Calculated properties

## orthorhombic Ta₃Nb₅Pt₂ (Amm2), shear strain of +1.2% between the [010] and [100] directions
DFT-r2SCAN results
mean nearest-neighbour distance: 2.769 angstrom
min. Pt–1NN distance: 2.737 angstrom
largest Pt–ligand distance in the first coordination shell: 3.055 angstrom

## monoclinic Mn₂Fe₃Co₂ (Cm), shear strain of +1.8% between the [010] and [001] directions
DFT-PBEsol results
mean nearest-neighbour distance: 2.386 angstrom
min. Fe–1NN distance: 2.383 angstrom
largest Fe–ligand distance in the first coordination shell: 2.424 angstrom

## Ir6Zn3Al2Ga (Immm), +3.6% shear strain between [001] and [010]
DFT-r2SCAN results
mean nearest-neighbour distance: 2.549 angstrom
min. Zn–1NN distance: 2.546 angstrom
largest Zn–ligand distance in the first coordination shell: 2.656 angstrom

## (010)-oriented monoclinic TaNbMoP₃ surface (Cm), d_slab = 9.8 Å
DFT-r2SCAN results
mean nearest-neighbour distance: 2.451 angstrom
slab thickness d between the centres of the outermost atoms: 8.408 angstrom
minimum distance between any two atoms: 2.364 angstrom

## Ag8Cu (P-1), (100) surface, 9.4 Å film
DFT-r2SCAN results
mean nearest-neighbour distance: 2.749 angstrom
slab thickness d between the centres of the outermost atoms: 8.608 angstrom
minimum distance between any two atoms: 2.699 angstrom

## RbKScF5 (Pmmm), on the lattice of RbKAlF5
DFT-r2SCAN results
mean nearest-neighbour distance: 2.170 angstrom
avg. NN distance at the Sc site (6 neighbors): 1.947 angstrom

## AlMn (P4/mmm), +2.4% biaxial strain in the (001) plane, other dimensions held
DFT-PBEsol results
remark: not the ground state
mean nearest-neighbour distance: 2.575 angstrom
min. Al–1NN distance: 2.575 angstrom
largest Al–ligand distance in the first coordination shell: 2.857 angstrom

## tetragonal Ga₂SbBi (P4̄m2), in the In₂SbBi lattice
DFT-r2SCAN results
mean nearest-neighbour distance: 2.870 angstrom
avg. NN distance at the Ga site (4 neighbors): 2.883 angstrom

## tetragonal CaReSb₂ (P4/nmm), in the CaMnSb₂ lattice
DFT-r2SCAN results
mean nearest-neighbour distance: 2.951 angstrom
avg. NN distance at the Re site (4 neighbors): 2.704 angstrom

## tetragonal In₂Al₂PSb₃ (P4mm), in the In₂Ga₂PSb₃ lattice
DFT-PBEsol results
mean nearest-neighbour distance: 2.746 angstrom
average Al-site bond length (first coordination sphere): 2.765 angstrom

## ScPtGaAl, (110) film, about 12 Å thick (on the ordered crystal's own axes), with Zr for the outermost Sc
DFT-PBEsol results
mean nearest-neighbour distance: 2.566 angstrom
height difference Δz between the highest and lowest atoms: 10.26 angstrom
first-neighbor distance from a substitutional site to the film's host atoms: 2.626 angstrom

## (112̄0)-oriented rhombohedral Sc₂In₂S surface (R3̄m), d_slab = 8.7 Å
DFT-r2SCAN results
mean nearest-neighbour distance: 2.638 angstrom
slab thickness d between the centres of the outermost atoms: 7.482 angstrom
minimum distance between any two atoms: 2.491 angstrom